Simulation summary

| formula | space group | functional | result | experiment |
|---|---|---|---|---|
| NaLi2PuBr6 | R3 | HSE06 hybrid DFT | calculated minimum direct band gap 3.49 eV | - |
| Ti6Ga2O | P-3m1 | DFT (PBEsol) | calculated energy gap 0.0 eV | - |
| CaO6RaSeSr | F-43m, #216 | r2SCAN + SOC | valence-band spin-orbit splitting Δ_SO 0.018 eV; energy separation of the spin-split valence bands 0.00 meV; conduction-band spin splitting Δ_c 0.00 meV | - |
| AgAu2Sn | Pmmn, #59 | r2SCAN meta-GGA | number of electrons in occupied 5p states per Sn atom 2.9; DOS-weighted average of E − E_F over occupied Sn 5p states -3.95 eV | - |
| AsCuTe | Pnma, #62 | r2SCAN meta-GGA | interband imaginary permittivity ε″ at 0.5 eV 21; interband imaginary permittivity ε″ at 0.75 eV 13; interband imaginary permittivity ε″ at 1 eV 13; interband imaginary permittivity ε″ at 1.25 eV 11; interband imaginary permittivity ε″ at 1.5 eV 11; interband imaginary permittivity ε″ at 2 eV 12 | - |
| O5Ti4 | P4/n, #85 | r2SCAN meta-GGA | formation energy per atom -3.0 eV atom⁻¹ | - |
| CoKO2 | I-42d, #122 | r2SCAN+U and HSE06 | ε_s 24 | - |
| NpAs2 | Cmce | HSE06 hybrid DFT | D(E) averaged from about 0.4 eV below to about 0.4 eV above E_F 0.348 states/eV per atom; spin polarization near E_F 54.49 %; highest spin moment of any atom 3.461 μB | NpAs2 (ZrSiS type, P4/nmm): ordered moment 1.45 μB (for Np) |